First-principles data

Compound	Space group	Theory	Result
CoIrCl6	P1	r²SCAN+U+rVV10	orbital-resolved DOS at E_F for Co 3d (eV⁻¹ per Co atom) 0.091; orbital-resolved DOS at E_F for Ir 5d (eV⁻¹ per Ir atom) 2.38; orbital-resolved DOS at E_F for Cl 3p (eV⁻¹ per Cl atom) 0.37
Fe3V4Y2C3	C2/c	DFT-r2SCAN	orbital-resolved DOS at E_F for Y 4d (eV⁻¹ per Y atom) 0.44; orbital-resolved DOS at E_F for V 3d (eV⁻¹ per V atom) 0.83; orbital-resolved DOS at E_F for Fe 3d (eV⁻¹ per Fe atom) 0.48; orbital-resolved DOS at E_F for C 2p (eV⁻¹ per C atom) 0.087
Ni2Nb2GeSi	Pmc21	DFT-r2SCAN	orbital-resolved DOS at E_F for Nb 4d (eV⁻¹ per Nb atom) 0.88; orbital-resolved DOS at E_F for Ni 3d (eV⁻¹ per Ni atom) 0.68; orbital-resolved DOS at E_F for Ge 4s (eV⁻¹ per Ge atom) 0.011; orbital-resolved DOS at E_F for Ge 4p (eV⁻¹ per Ge atom) 0.17; orbital-resolved DOS at E_F for Si 3p (eV⁻¹ per Si atom) 0.17
InIrNiMg	F-43m	DFT-r2SCAN	orbital-resolved DOS at E_F for Ni 3d (eV⁻¹ per Ni atom) 0.55; orbital-resolved DOS at E_F for Ir 5d (eV⁻¹ per Ir atom) 0.41; orbital-resolved DOS at E_F for In 5s (eV⁻¹ per In atom) 0.032; orbital-resolved DOS at E_F for In 5p (eV⁻¹ per In atom) 0.24
Ag5In2Cl12	C2/m	r²SCAN+rVV10	orbital-resolved DOS at E_F for Ag 4d (eV⁻¹ per Ag atom) 0.14; orbital-resolved DOS at E_F for In 5s (eV⁻¹ per In atom) 0.002; orbital-resolved DOS at E_F for In 5p (eV⁻¹ per In atom) 0.002; orbital-resolved DOS at E_F for Cl 3p (eV⁻¹ per Cl atom) 0.073
Zn2PtSr2	C2/m	DFT-r2SCAN	orbital-resolved DOS at E_F for Sr 4d (eV⁻¹ per Sr atom) 0.71; orbital-resolved DOS at E_F for Pt 5d (eV⁻¹ per Pt atom) 0.17; orbital-resolved DOS at E_F for Zn 3d (eV⁻¹ per Zn atom) 0.007
CuIr3Y2Si4	P-4m2	DFT-r2SCAN	orbital-resolved DOS at E_F for Y 4d (eV⁻¹ per Y atom) 0.61; orbital-resolved DOS at E_F for Ir 5d (eV⁻¹ per Ir atom) 0.42; orbital-resolved DOS at E_F for Cu 3d (eV⁻¹ per Cu atom) 0.13; orbital-resolved DOS at E_F for Si 3p (eV⁻¹ per Si atom) 0.32
AuPd2Ta	Pmmm	DFT-r2SCAN	orbital-resolved DOS at E_F for Ta 5d (eV⁻¹ per Ta atom) 1.12; orbital-resolved DOS at E_F for Pd 4d (eV⁻¹ per Pd atom) 0.23; orbital-resolved DOS at E_F for Au 5d (eV⁻¹ per Au atom) 0.099
Pd2Rh2Ni	P-3m1	DFT-r2SCAN	orbital-resolved DOS at E_F for Ni 3d (eV⁻¹ per Ni atom) 0.59; orbital-resolved DOS at E_F for Rh 4d (eV⁻¹ per Rh atom) 1.67; orbital-resolved DOS at E_F for Pd 4d (eV⁻¹ per Pd atom) 0.59
SnRu5Sc4	P4/mmm	DFT-r2SCAN	orbital-resolved DOS at E_F for Sc 3d (eV⁻¹ per Sc atom) 0.30; orbital-resolved DOS at E_F for Ru 4d (eV⁻¹ per Ru atom) 0.60; orbital-resolved DOS at E_F for Sn 5s (eV⁻¹ per Sn atom) 0.016; orbital-resolved DOS at E_F for Sn 5p (eV⁻¹ per Sn atom) 0.11
ThCr2Si2-type Ir2YSi2	-	DFT-r2SCAN	orbital-resolved DOS at E_F for Y 4d (eV⁻¹ per Y atom) 0.56; orbital-resolved DOS at E_F for Ir 5d (eV⁻¹ per Ir atom) 0.29; orbital-resolved DOS at E_F for Si 3p (eV⁻¹ per Si atom) 0.19
SnNi4Y2Ge3	P-4m2	DFT-r2SCAN	orbital-resolved DOS at E_F for Y 4d (eV⁻¹ per Y atom) 0.66; orbital-resolved DOS at E_F for Ni 3d (eV⁻¹ per Ni atom) 0.61; orbital-resolved DOS at E_F for Sn 5s (eV⁻¹ per Sn atom) 0.032; orbital-resolved DOS at E_F for Sn 5p (eV⁻¹ per Sn atom) 0.23; orbital-resolved DOS at E_F for Ge 4s (eV⁻¹ per Ge atom) 0.032; orbital-resolved DOS at E_F for Ge 4p (eV⁻¹ per Ge atom) 0.36
GaIn5Pd6	Cmmm	DFT-r2SCAN	orbital-resolved DOS at E_F for Pd 4d (eV⁻¹ per Pd atom) 0.18; orbital-resolved DOS at E_F for In 5s (eV⁻¹ per In atom) 0.070; orbital-resolved DOS at E_F for In 5p (eV⁻¹ per In atom) 0.26; orbital-resolved DOS at E_F for Ga 4s (eV⁻¹ per Ga atom) 0.095; orbital-resolved DOS at E_F for Ga 4p (eV⁻¹ per Ga atom) 0.26
LaTh3As4	Cmmm	r²SCAN+rVV10	orbital-resolved DOS at E_F for La 5d (eV⁻¹ per La atom) 0.55; orbital-resolved DOS at E_F for La 4f (eV⁻¹ per La atom) 0.11; orbital-resolved DOS at E_F for Th 6d (eV⁻¹ per Th atom) 0.63; orbital-resolved DOS at E_F for Th 5f (eV⁻¹ per Th atom) 0.34; orbital-resolved DOS at E_F for As 4s (eV⁻¹ per As atom) 0.003; orbital-resolved DOS at E_F for As 4p (eV⁻¹ per As atom) 0.084
Bi2Au5	C2/m	DFT-r2SCAN	orbital-resolved DOS at E_F for Au 5d (eV⁻¹ per Au atom) 0.081; orbital-resolved DOS at E_F for Bi 6s (eV⁻¹ per Bi atom) 0.020; orbital-resolved DOS at E_F for Bi 6p (eV⁻¹ per Bi atom) 0.56
TiTa3C4	Pm-3m	DFT-r2SCAN	orbital-resolved DOS at E_F for Ti 3d (eV⁻¹ per Ti atom) 0.53; orbital-resolved DOS at E_F for Ta 5d (eV⁻¹ per Ta atom) 0.38; orbital-resolved DOS at E_F for C 2p (eV⁻¹ per C atom) 0.13
Au2Mg4Y	P42/mnm	DFT-r2SCAN	orbital-resolved DOS at E_F for Y 4d (eV⁻¹ per Y atom) 1.51; orbital-resolved DOS at E_F for Au 5d (eV⁻¹ per Au atom) 0.056
Ta4C2PS	P-6m2	DFT-r2SCAN	orbital-resolved DOS at E_F for Ta 5d (eV⁻¹ per Ta atom) 0.49; orbital-resolved DOS at E_F for C 2p (eV⁻¹ per C atom) 0.071; orbital-resolved DOS at E_F for P 3p (eV⁻¹ per P atom) 0.12; orbital-resolved DOS at E_F for S 3p (eV⁻¹ per S atom) 0.13
Cu5AuZn6	Cmmm	DFT-r2SCAN	orbital-resolved DOS at E_F for Cu 3d (eV⁻¹ per Cu atom) 0.067; orbital-resolved DOS at E_F for Au 5d (eV⁻¹ per Au atom) 0.057; orbital-resolved DOS at E_F for Zn 3d (eV⁻¹ per Zn atom) 0.006
Sn4AuPd	P21/c	DFT-r2SCAN	orbital-resolved DOS at E_F for Pd 4d (eV⁻¹ per Pd atom) 0.17; orbital-resolved DOS at E_F for Au 5d (eV⁻¹ per Au atom) 0.085; orbital-resolved DOS at E_F for Sn 5s (eV⁻¹ per Sn atom) 0.054; orbital-resolved DOS at E_F for Sn 5p (eV⁻¹ per Sn atom) 0.44
Sn3Pt4YBa2	P-4m2	DFT-r2SCAN	orbital-resolved DOS at E_F for Ba 5d (eV⁻¹ per Ba atom) 0.49; orbital-resolved DOS at E_F for Y 4d (eV⁻¹ per Y atom) 0.52; orbital-resolved DOS at E_F for Pt 5d (eV⁻¹ per Pt atom) 0.23; orbital-resolved DOS at E_F for Sn 5s (eV⁻¹ per Sn atom) 0.041; orbital-resolved DOS at E_F for Sn 5p (eV⁻¹ per Sn atom) 0.53
Ag4MgSr	F-43m	DFT-r2SCAN	orbital-resolved DOS at E_F for Sr 4d (eV⁻¹ per Sr atom) 1.34; orbital-resolved DOS at E_F for Ag 4d (eV⁻¹ per Ag atom) 0.070
PdCoNb2	P4/mmm	DFT-r2SCAN	orbital-resolved DOS at E_F for Nb 4d (eV⁻¹ per Nb atom) 0.91; orbital-resolved DOS at E_F for Co 3d (eV⁻¹ per Co atom) 0.36; orbital-resolved DOS at E_F for Pd 4d (eV⁻¹ per Pd atom) 0.16
PdRh3Ti4	Pmma	DFT-r2SCAN	orbital-resolved DOS at E_F for Ti 3d (eV⁻¹ per Ti atom) 1.10; orbital-resolved DOS at E_F for Rh 4d (eV⁻¹ per Rh atom) 0.37; orbital-resolved DOS at E_F for Pd 4d (eV⁻¹ per Pd atom) 0.24
Pt5Rh4Ru	P4/mmm	DFT-r2SCAN	orbital-resolved DOS at E_F for Ru 4d (eV⁻¹ per Ru atom) 1.52; orbital-resolved DOS at E_F for Rh 4d (eV⁻¹ per Rh atom) 1.76; orbital-resolved DOS at E_F for Pt 5d (eV⁻¹ per Pt atom) 1.18
HfMn6Si6	P6/mmm	DFT-r2SCAN	orbital-resolved DOS at E_F for Hf 5d (eV⁻¹ per Hf atom) 0.29; orbital-resolved DOS at E_F for Mn 3d (eV⁻¹ per Mn atom) 0.30; orbital-resolved DOS at E_F for Si 3p (eV⁻¹ per Si atom) 0.077
Pd4Ca2As3	I-4m2	DFT-r2SCAN	orbital-resolved DOS at E_F for Ca 3d (eV⁻¹ per Ca atom) 0.19; orbital-resolved DOS at E_F for Pd 4d (eV⁻¹ per Pd atom) 0.32; orbital-resolved DOS at E_F for As 4s (eV⁻¹ per As atom) 0.026; orbital-resolved DOS at E_F for As 4p (eV⁻¹ per As atom) 0.44
Cu2Pd6Hf	C2/m	DFT-r2SCAN	orbital-resolved DOS at E_F for Hf 5d (eV⁻¹ per Hf atom) 0.36; orbital-resolved DOS at E_F for Pd 4d (eV⁻¹ per Pd atom) 0.27; orbital-resolved DOS at E_F for Cu 3d (eV⁻¹ per Cu atom) 0.093
Co2ZrHfH6	Amm2	DFT-r2SCAN	orbital-resolved DOS at E_F for Hf 5d (eV⁻¹ per Hf atom) 0.61; orbital-resolved DOS at E_F for Zr 4d (eV⁻¹ per Zr atom) 0.73; orbital-resolved DOS at E_F for Co 3d (eV⁻¹ per Co atom) 0.57; orbital-resolved DOS at E_F for H 1s (eV⁻¹ per H atom) 0.010
Zn3CaSb3	P63/m	r²SCAN+rVV10	orbital-resolved DOS at E_F for Ca 3d (eV⁻¹ per Ca atom) 0.15; orbital-resolved DOS at E_F for Zn 3d (eV⁻¹ per Zn atom) 0.026; orbital-resolved DOS at E_F for Sb 5s (eV⁻¹ per Sb atom) 0.009; orbital-resolved DOS at E_F for Sb 5p (eV⁻¹ per Sb atom) 0.81
CrNi3Pt12	P4/mmm	DFT-r2SCAN	orbital-resolved DOS at E_F for Cr 3d (eV⁻¹ per Cr atom) 1.30; orbital-resolved DOS at E_F for Ni 3d (eV⁻¹ per Ni atom) 1.81; orbital-resolved DOS at E_F for Pt 5d (eV⁻¹ per Pt atom) 1.07
ZnPd4Sr2Sb3	P-4m2	DFT-r2SCAN	orbital-resolved DOS at E_F for Sr 4d (eV⁻¹ per Sr atom) 0.40; orbital-resolved DOS at E_F for Pd 4d (eV⁻¹ per Pd atom) 0.28; orbital-resolved DOS at E_F for Zn 3d (eV⁻¹ per Zn atom) 0.005; orbital-resolved DOS at E_F for Sb 5s (eV⁻¹ per Sb atom) 0.029; orbital-resolved DOS at E_F for Sb 5p (eV⁻¹ per Sb atom) 0.51